Formula; Space group; Method; Result
tetragonal BaCu2Si2; I4/mmm; DFT (r2SCAN); "interband ε2 (0.5 eV) 22; interband ε2 (0.75 eV) 12; interband ε2 (1 eV) 11; interband ε2 (1.25 eV) 11; interband ε2 (1.5 eV) 11; interband ε2 (2 eV) 10"
tetragonal La2Pd4SnSb3; P-4m2; DFT (r2SCAN); "interband ε2 (3 eV) 11; interband ε2 (5 eV) 7.8"